Computed values

We ran a learned potential, harmonic, on a structure that the potential relaxed and DFT didn't on BaK2S4Sn in Cm, monoclinic and found that its upper-to-lower edge frequency ratio of the lowest phonon band gap (machine-learning potential, 1 if no gap) is 1.18, its MLIP zero-point energy E_ZPE is 31.1 meV per atom and its harmonic lattice entropy at 298 K from ML force field phonons is 284.8 J/(mol K). We ran r2SCAN+rVV10, harmonic on Th3P4-type Nd3Te4 and found that its phonon entropy at 298 K calculated with r2SCAN is 331.8 J/(mol K), its lowest cell-doubling phonon frequency (r2SCAN, negative if imaginary) is 34 1/cm, its highest zone-centre mode frequency from r²SCAN, neglecting LO–TO splitting is 134 1/cm, its average phonon frequency (r2SCAN) is 92 1/cm, its E_ZPE (r2SCAN) is 17.1 meV per atom and its ratio of the frequencies just above and just below the lowest phonon gap in r2SCAN (1 for a gapless spectrum) is 1.15. We ran DFT-PBEsol on Ca2IP in R-3m, rhombohedral and found that its isotropically averaged linear thermal expansion coefficient (TEC) at 300 K is 18.49 ppm/°C, its Grüneisen parameter at 300 K is 1.480, its constant-pressure heat capacity at 300 K is 96.56 J/(mol K) and its standard entropy at 298.15 K is 144.72 J/(mol K). When rock-salt burnt lime (CaO) in Fm-3m, cubic (at 12 GPa) is calculated with PET-OMAD-S (machine-learned potential), the isotropically averaged linear thermal expansion coefficient (TEC) at 300 K is 7.627 ppm/°C, the Grüneisen parameter at 300 K is 1.334, the constant-pressure heat capacity at 300 K is 40.96 J/(mol K) and the standard entropy at 298.15 K is 36.06 J/(mol K). In the lab, CaO (B1, Fm-3m) at ambient pressure shows a heat capacity of 42.1 J/(mol K) (298.15 K). In the lab, CaO (Fm-3m) at ambient pressure shows a linear thermal expansion coefficient of 13 10⁻⁶/K (mean value up to 1200 C), a Grüneisen parameter of 1.19 and a standard entropy of 39.75 J/(mol K). We ran PBEsol+DMFT at 600 K with a fixed double counting on Ti3Fe2H2 in I4/mmm (double counting: fixed, kelvin: 600) and found that its relative DMFT spectral weight of the magnetic ions at the poorer gap edge (taken as 0 for no gap or a gap set by a wide band) is 0.0 % and its electronic heat capacity coefficient by DMFT is 3.50 mJ/(mol K²). We ran a learned potential, harmonic, at constant volume, on a structure that the potential relaxed and DFT didn't on H3ReTi in P4/nmm, tetragonal (element: H) and found that its constant-volume heat capacity CV at 298 K (MLIP, harmonic approximation) is 52.5 J/(mol K). We ran PBEsol, harmonic, at constant volume on CsCuLa2Se3Te in Cmcm, orthorhombic (element: Cu) and found that its harmonic Cv(298 K) from PBEsol is 194.4 J/(mol K). When C7Ge2Nb6Zr3 in R-3m, rhombohedral is calculated with PBEsol, quasi-harmonic to first order, at constant pressure, with the electrons' part, if any, the Cp at 300 K (PBEsol) is 356 J/(mol K). We ran a learned potential, harmonic, on a structure that the potential relaxed and DFT didn't on CuNiO2 in P3_121, trigonal and found that its upper-to-lower edge frequency ratio of the lowest phonon band gap (machine-learning potential, 1 if no gap) is 1.03, its MLIP zero-point energy E_ZPE is 60.1 meV per atom and its harmonic lattice entropy at 298 K from ML force field phonons is 77.6 J/(mol K). When Cu2NaO4Y in P4/mmm, tetragonal is calculated with a learned potential, quasi-harmonic to first order, at constant pressure, on a structure that the potential relaxed and DFT didn't, the constant-pressure heat capacity at 300 K from a machine-learning potential is 167.2 J/(mol K). We ran r2SCAN, quasi-harmonic to first order, at constant pressure, with the electrons' part, if any on Tm6Zn23 in Fm-3m, cubic and found that its heat capacity at constant pressure at 300 K (r2SCAN) is 722 J/(mol K). We ran PET-OMAD-S (machine-learned potential) on BIn2PSb2 in I-4m2, tetragonal and found that its lowest optical-branch frequency at the BZ center (negative for an imaginary mode) is 50.80 1/cm and its constant-pressure heat capacity at 300 K is 135.54 J/(mol K).